DFT results

- ilmenite-type ZnSiO3 (R-3): r²SCAN lowest zone-centre optic mode frequency (negative when imaginary) 147.6 cm-1, directionally averaged lattice thermal conductivity κ_L at 300 K 12.79 W/mK, 300 K lattice thermal conductivity (LTC) transverse to the c axis 14.75 W/mK, average κ_L at 300 K (isotopically pure) 13.10 W/mK
- orthorhombic HfNi5 (Cmmm), +3% (100) biaxial strain, out-of-plane dimension fixed: r²SCAN lowest zone-centre optic mode frequency (negative when imaginary) 120.3 cm-1
- trigonal Pd2In3 (P-3m1), [11-20] axis strained by +2%, remaining dimensions unchanged: HSE lowest zone-centre optic mode frequency (negative when imaginary) 83.03 cm-1
- tetragonal SrCa2LaNi (P4/mmm), (100) in-plane biaxial strain of -1.5%: HSE lowest zone-centre optic mode frequency (negative when imaginary) 54.21 cm-1
- NiCuZnAl (F-43m): PET-OMat-S (machine-learned potential) lowest zone-centre optic mode frequency (negative when imaginary) 147.9 cm-1
- cubic ScAgZnAl (F-43m): DFT-LDA lowest zone-centre optic mode frequency (negative when imaginary) 123.0 cm-1
- trigonal FeNi2 (P-3m1): GGA-PBEsol lowest zone-centre optic mode frequency (negative when imaginary) 124.6 cm-1
- cubic V7Ge (Pm-3): GGA-PBEsol lowest zone-centre optic mode frequency (negative when imaginary) 147.8 cm-1